Simulation summary

[DFT-r2SCAN] Co3Rh (Pmmn): enthalpy of formation = 0.01 eV atom⁻¹
[r2SCAN+rVV10 and r2SCAN] MgCd4S5 (R3m): electron Fröhlich coupling constant = 0.605, Eb (electron polaron) = 24 meV, e⁻ polaron eff. mass = 0.20 mₑ, Fröhlich α (holes) = 1.55, binding energy of the hole polaron = 62 meV
[DFT-HSE06] GaAlCr2O6 (R3): computed band gap = 4.60 eV
[r2SCAN+rVV10] SnSbSe3 (R3m): bulk modulus = 39 GPa